DFT results

Calculations on Bi1 Li1 Mg2 Na2 O6 (C2/m, monoclinic) with DFT-r2SCAN yield a number of 6s electrons per bismuth atom in filled states of 1.0, an occupied Bi 6s band center relative to the valence band maximum of -8.01 eV, a number of 6p electrons per bismuth atom in filled states of 1.2, an occupied Bi 6p band center relative to the valence band maximum of -3.43 eV, a number of 2p electrons per oxygen atom in filled states of 5.2 and an occupied O 2p band center relative to the valence band maximum of -1.36 eV.
With r²SCAN+rVV10, we obtain for C2H6O6Sr (P2_12_12_1, orthorhombic) a number of 1s electrons per hydrogen atom in filled states of 0.5, an occupied H 1s band center relative to the valence band maximum of -5.68 eV, a number of 2p electrons per carbon atom in filled states of 1.9, an occupied C 2p band center relative to the valence band maximum of -5.32 eV, a number of 2p electrons per oxygen atom in filled states of 4.9 and an occupied O 2p band center relative to the valence band maximum of -2.71 eV.
With DFT-r2SCAN, we obtain for PdGeAs4 (P21/c) a number of 4d electrons per palladium atom in filled states of 9.0, an occupied Pd 4d band center relative to the Fermi level of -4.16 eV, a number of 4s electrons per germanium atom in filled states of 1.4, an occupied Ge 4s band center relative to the Fermi level of -8.93 eV, a number of 4p electrons per germanium atom in filled states of 2.5 and a number of 4s electrons per arsenic atom in filled states of 1.7.
With DFT-r2SCAN, we obtain for Co1 In3 Sn2 Y3 (P-62m, hexagonal) a number of 4d electrons per yttrium atom in filled states of 2.1, an occupied Y 4d band center relative to the Fermi level of -2.32 eV, a number of 3d electrons per cobalt atom in filled states of 7.9, an occupied Co 3d band center relative to the Fermi level of -1.92 eV, a number of 5s electrons per indium atom in filled states of 1.1 and an occupied In 5s band center relative to the Fermi level of -6.22 eV.
With DFT-r2SCAN, we obtain for Ga4 Pt4 Sc3 (Immm, orthorhombic) a number of 4p electrons per gallium atom in filled states of 2.3 and an occupied Ga 4p band center relative to the Fermi level of -3.66 eV.
With DFT-r2SCAN, we obtain for Ge1 P4 Si2 (P-42m, tetragonal) a number of 4s electrons per germanium atom in filled states of 1.3, an occupied Ge 4s band center relative to the Fermi level of -9.81 eV, a number of 4p electrons per germanium atom in filled states of 2.5, a number of 3p electrons per silicon atom in filled states of 2.5, a number of 3p electrons per phosphorus atom in filled states of 3.6 and an occupied P 3p band center relative to the Fermi level of -3.59 eV.
Calculations on Fe2 Ge1 La1 Si1 (I4mm, tetragonal) with DFT-r2SCAN yield a number of 4s electrons per germanium atom in filled states of 1.4, an occupied Ge 4s band center relative to the Fermi level of -8.90 eV, a number of 4p electrons per germanium atom in filled states of 3.2, an occupied Ge 4p band center relative to the Fermi level of -2.88 eV, a number of 3p electrons per silicon atom in filled states of 3.1 and an occupied Si 3p band center relative to the Fermi level of -2.99 eV.
With r²SCAN+U, we obtain for LiTiSi2O6 clinopyroxene (C2/c, monoclinic) a number of 3d electrons per titanium atom in filled states of 2.1, an occupied Ti 3d band center relative to the valence band maximum of -3.36 eV, a number of 3p electrons per silicon atom in filled states of 0.9, an occupied Si 3p band center relative to the valence band maximum of -7.13 eV, a number of 2p electrons per oxygen atom in filled states of 5.2 and an occupied O 2p band center relative to the valence band maximum of -5.33 eV.
With DFT-r2SCAN, we obtain for Co4 Ge6 Y1 (I-42m, tetragonal) a number of 4p electrons per germanium atom in filled states of 2.7 and an occupied Ge 4p band center relative to the Fermi level of -4.11 eV.
With r²SCAN+rVV10, we obtain for C14H19N2O2 (Cc) a number of 2p electrons per nitrogen atom in filled states of 3.2 and an occupied N 2p band center relative to the valence band maximum of -6.54 eV.
With DFT-r2SCAN, we obtain for Ag3 Cd2 O6 Ru1 (C2/m, monoclinic) a number of 4d electrons per silver atom in filled states of 9.7, an occupied Ag 4d band center relative to the valence band maximum of -2.97 eV, a number of 4d electrons per cadmium atom in filled states of 9.9, an occupied Cd 4d band center relative to the valence band maximum of -6.97 eV, a number of 4d electrons per ruthenium atom in filled states of 5.5 and an occupied Ru 4d band center relative to the valence band maximum of -4.24 eV.
With DFT-r2SCAN, we obtain for As2 N1 Ru2 Sr2 (C2/m, monoclinic) a number of 2p electrons per nitrogen atom in filled states of 4.1 and an occupied N 2p band center relative to the Fermi level of -5.29 eV.
With DFT-r2SCAN, we obtain for Fe1 Mn1 Ni1 Sn1 (F-43m, cubic) a number of 5s electrons per tin atom in filled states of 1.4, an occupied Sn 5s band center relative to the Fermi level of -8.71 eV, a number of 5p electrons per tin atom in filled states of 3.3 and an occupied Sn 5p band center relative to the Fermi level of -4.09 eV.
Calculations on Ga2 S3 Y6 (C2/m, monoclinic) with DFT-r2SCAN yield a number of 4d electrons per yttrium atom in filled states of 2.0, an occupied Y 4d band center relative to the Fermi level of -2.43 eV, a number of 4s electrons per gallium atom in filled states of 1.2, an occupied Ga 4s band center relative to the Fermi level of -6.01 eV, a number of 4p electrons per gallium atom in filled states of 2.5 and an occupied Ga 4p band center relative to the Fermi level of -1.26 eV.
With DFT-r2SCAN, we obtain for K4 O3 Sn1 (Pbca, orthorhombic) a number of 2p electrons per oxygen atom in filled states of 5.2 and an occupied O 2p band center relative to the valence band maximum of -1.99 eV.
With r²SCAN+U, we obtain for Ag3 Ni4 O12 Y1 (Im-3, cubic) a number of 2p electrons per oxygen atom in filled states of 4.9 and an occupied O 2p band center relative to the Fermi level of -3.39 eV.
With r²SCAN+rVV10, we obtain for Br1 I5 Na6 (C2/m, monoclinic) a number of 5p electrons per iodine atom in filled states of 5.7, an occupied I 5p band center relative to the valence band maximum of -0.98 eV, a number of 4p electrons per bromine atom in filled states of 5.7 and an occupied Br 4p band center relative to the valence band maximum of -1.63 eV.
With DFT-r2SCAN, we obtain for Ir1 O6 Sr1 Te1 (P312, trigonal) a number of 5d electrons per iridium atom in filled states of 6.6, an occupied Ir 5d band center relative to the valence band maximum of -3.37 eV, a number of 5s electrons per tellurium atom in filled states of 0.8, an occupied Te 5s band center relative to the valence band maximum of -10.53 eV, a number of 5p electrons per tellurium atom in filled states of 1.3 and an occupied Te 5p band center relative to the valence band maximum of -6.82 eV.
With DFT-r2SCAN, we obtain for HoMoB4 (Pbam) a number of 5d electrons per holmium atom in filled states of 2.0, an occupied Ho 5d band center relative to the valence band maximum of -3.68 eV, a number of 4d electrons per molybdenum atom in filled states of 5.0, an occupied Mo 4d band center relative to the valence band maximum of -3.10 eV, a number of 2p electrons per boron atom in filled states of 2.5 and an occupied B 2p band center relative to the valence band maximum of -4.25 eV.
Calculations on Ge3 O8 Si1 (P3_221, trigonal) with DFT-r2SCAN yield a number of 2p electrons per oxygen atom in filled states of 5.1 and an occupied O 2p band center relative to the valence band maximum of -2.10 eV.
With DFT-r2SCAN, we obtain for F6 Hf1 Li1 Na1 (P-31c, trigonal) a number of 5d electrons per hafnium atom in filled states of 1.4, an occupied Hf 5d band center relative to the valence band maximum of -2.12 eV, a number of 2p electrons per fluorine atom in filled states of 5.6 and an occupied F 2p band center relative to the valence band maximum of -1.04 eV.
Calculations on Eu1 La1 Pd2 (Amm2, orthorhombic) with DFT-r2SCAN yield a number of 4f electrons per europium atom in filled states of 6.8, an occupied Eu 4f band center relative to the Fermi level of -0.36 eV, a number of 4d electrons per palladium atom in filled states of 9.3 and an occupied Pd 4d band center relative to the Fermi level of -3.23 eV.
Calculations on C20H18Cr (P21/c) with r²SCAN+rVV10 yield a number of 3d electrons per chromium atom in filled states of 4.7, an occupied Cr 3d band center relative to the valence band maximum of -2.33 eV, a number of 2p electrons per carbon atom in filled states of 3.1, an occupied C 2p band center relative to the valence band maximum of -6.90 eV, a number of 1s electrons per hydrogen atom in filled states of 0.6 and an occupied H 1s band center relative to the valence band maximum of -7.29 eV.
Calculations on Cr1 O6 W1 Y1 (P-31c, trigonal) with r²SCAN+U yield a number of 4d electrons per yttrium atom in filled states of 1.0, an occupied Y 4d band center relative to the valence band maximum of -3.97 eV, a number of 3d electrons per chromium atom in filled states of 4.1, an occupied Cr 3d band center relative to the valence band maximum of -2.09 eV, a number of 5d electrons per tungsten atom in filled states of 2.9 and an occupied W 5d band center relative to the valence band maximum of -5.33 eV.